DFT results

Calculations on CeScSbH in I4/mmm, no. 139 with PBE yield a unit cell volume (16 atoms) of 333.9 Å³. With r2SCAN, we obtain for PaPtSi in P3m1, no. 156 a unit cell volume of 58.56 Å³, a number of atoms in the cell of 3 and a volume per atom of 19.52 Å³. Calculations on Pb$_4$SnSe$_2$Te$_3$ in Imm2, no. 44 with PET-OMAD-S (machine-learned potential) yield a cell volume (Z = 2) of 621.3 Å³. Calculations on SrAu$_2$Sn$_2$ in P2$_1$/m, no. 11 with r2SCAN yield a cell volume V of 251.9 Å³ and a number of atoms in the cell of 10. Calculations on Cd$_3$SnS$_3$Te in Amm2, no. 38 with PBEsol yield a unit cell volume of 360.2 Å³ and a number of atoms in the cell of 16. Calculations on Sc$_2$InAlN$_4$ in I-4m2, no. 119 with PBEsol yield a volume of the unit cell (16 atoms) of 175.4 Å³. With r2SCAN+D3(BJ)-ATM, we obtain for TiZr$_2$ in P6/mmm, no. 191 a conventional cell volume (Z = 1) of 61.51 Å³. Calculations on Ta$_2$Nb$_4$Mo$_5$W in Cm, no. 8 with HSEsol yield a unit cell volume of 388.5 Å³ and a number of atoms in the cell of 24. Calculations on Ca$_2$Au$_6$In in Fm-3m, no. 225 with r2SCAN yield a conventional cell volume (36 atoms) of 816.6 Å³. With r2SCAN+D4, we obtain for (PSBr$_3$)$_2$(Br$_2$) in P-1, no. 2 a unit cell volume (12 atoms) of 397.6 Å³. With r2SCAN, we obtain for gallium vanadate (GaVO$_4$) in Cmcm, no. 63 a unit-cell volume (Z = 4) of 275.3 Å³. Calculations on calcium borohydride (Ca(BH$_4$)$_2$) in P-4n2, no. 118 with r2SCAN yield a conventional cell volume of 247.7 Å³ and a number of formula units Z of 2. Calculations on LiSiBO$_4$ in I-4, no. 82 with r2SCAN yield a unit cell volume (14 atoms) of 131.6 Å³ and a volume per atom of 9.400 Å³. With PBE+rVV10L, we obtain for Mn$_2$FeCo in P4/mmm, no. 123 a cell volume V (Z = 2) of 89.81 Å³ and a volume per atom of 11.23 Å³. With r2SCAN, we obtain for CsAu(OH)$_2$ in P1, no. 1 a unit cell volume of 106.9 Å³ and a number of atoms in the cell of 6. With r2SCAN+rVV10, we obtain for Ir$_2$Te$_5$ in P1, no. 1 a cell volume V of 677.6 Å³ and a number of atoms in the cell of 28. Calculations on Ca$_8$Ir$_2$Pt in Cm, no. 8 with r2SCAN yield a volume of the conventional unit cell of 632.9 Å³ and a number of formula units Z of 2. Calculations on SrLa2Se2F4 in I4/mmm with r2SCAN+D3(BJ) yield a unit cell volume of 340.7 Å³, a number of atoms in the cell of 18 and a volume per atom of 18.93 Å³. With PBEsol, we obtain for Zr$_4$Ti$_4$ZnAg$_3$ in I4mm, no. 107 a cell volume (24 atoms) of 439.1 Å³. Calculations on Ge$_2$SSe in Pmc2$_1$, no. 26 with rev-vdW-DF2 yield a conventional cell volume of 178.5 Å³, a number of formula units Z of 2 and a volume per atom of 22.32 Å³. With AM05, we obtain for Hf$_3$Co$_3$GeSi$_2$ in P-6, no. 174 a cell volume V of 127.5 Å³ and a number of atoms in the cell of 9. With MACE-MPA-0 (machine-learned potential), we obtain for Ti$_2$W$_2$Cu in Cm, no. 8 a cell volume of 153.9 Å³ and a number of formula units Z of 2. With PBEsol, we obtain for GeSiAs$_2$O in Cc, no. 9 a volume of the unit cell of 407.4 Å³ and a number of formula units Z of 4. With r2SCAN, we obtain for Cu3Sn in P63/mmc a unit cell volume of 112.4 Å³ and a number of formula units Z of 2.